First-principles data

Q: What does r2SCAN give for La$_{2}$RhPd$_{3}$In$_{2}$ (P3m1, No. 156)?
A: The enthalpy of formation is -0.81 eV per atom.

Q: What does r2SCAN give for T2 phase W$_{5}$SiB$_{2}$?
A: The enthalpy of formation is -0.27 eV per atom.